Computed values

Crystal, Symmetry, Theory, Result
La2AsN, P4/mmm, r2SCAN meta-GGA, unit cell volume (4 atoms) 98.73 Å³
Ta2Nb2CN3, P-3m1, DFT (PBEsol), cell volume V 86.53 Å³; number of atoms in the cell 8
MnGe4, Im-3m, PET-OMat-S (machine-learned potential), unit cell volume (10 atoms) 184.2 Å³; volume per atom 18.42 Å³
TmCu3Ag2, R3m, r2SCAN meta-GGA, volume of the unit cell (hexagonal axes) 281.5 Å³; number of formula units Z 3